Simulation summary

| Formula | Theory | Remark | Result |
|---|---|---|---|
| non-crystalline S0.56Ge0.44 | r²SCAN with HSE06's shift | a learned potential made the glass; this method failed a lab check: Tauc gap, between like materials | theoretical Tauc band gap 1.388 eV |
| non-crystalline silicon aluminum oxynitride (Al/(Si+Al) = 0.48, N/(N+O) = 0.08) | r²SCAN with HSE06's shift | a learned potential made the glass | theoretical Tauc band gap 5.934 eV; refractive index (633 nm) 1.612 |
| amorphous As34Ge29Se37 | r²SCAN with HSE06's shift | a learned potential made the glass; this method failed a lab check: Tauc gap, between like materials | theoretical Tauc band gap 0.892 eV |
| non-crystalline hafnium zirconium oxynitride (Zr/(Hf+Zr) = 0.43, N/(N+O) = 0.2) | r²SCAN with HSE06's shift | a learned potential made the glass | theoretical Tauc band gap 3.68 eV; refractive index (633 nm) 2.318 |
| non-crystalline silicon calcium oxynitride (Ca/(Si+Ca) = 0.16, N/(N+O) = 0.65) | r²SCAN with HSE06's shift | a learned potential made the glass | theoretical Tauc band gap 4.856 eV; refractive index (633 nm) 1.870 |
| non-crystalline Te0.58As0.36Ga0.06 | r²SCAN with HSE06's shift | a learned potential made the glass; this method failed a lab check: Tauc gap, between like materials | theoretical Tauc band gap 0.781 eV |
| amorphous Ge35Se34Te31 | r²SCAN with HSE06's shift | a learned potential made the glass; this method failed a lab check: Tauc gap, between like materials | theoretical Tauc band gap 0.745 eV |
| non-crystalline Ti0.59Si0.3Nb0.11O2.05 | r²SCAN with HSE06's shift | a learned potential made the glass | theoretical Tauc band gap 4.285 eV; refractive index (633 nm) 2.058 |
| non-crystalline Te0.79Si0.21 | r²SCAN with HSE06's shift | a learned potential made the glass; this method failed a lab check: Tauc gap, between like materials | theoretical Tauc band gap 0.889 eV |
| non-crystalline hafnium silicon scandium oxynitride (Si/(Hf+Si+Sc) = 0.26, Sc/(Hf+Si+Sc) = 0.15, N/(N+O) = 0.43) | r²SCAN with HSE06's shift | a learned potential made the glass | theoretical Tauc band gap 3.864 eV; refractive index (633 nm) 2.234 |
| non-crystalline In0.52Sn0.32W0.16O1.9 | r²SCAN with HSE06's shift | a learned potential made the glass | theoretical Tauc band gap 3.096 eV; refractive index (633 nm) 2.089 |
| non-crystalline Zr0.89La0.11O1.94 | r²SCAN with HSE06's shift | a learned potential made the glass | theoretical Tauc band gap 5.170 eV; refractive index (633 nm) 2.154 |